Simulation summary

Crystal & Symmetry & Method & Rigidity modulus [GPa] & Young's modulus E [GPa] \\
\hline
orthorhombic CuYZn & Pnma & DFT-r2SCAN & 18 & 51 \\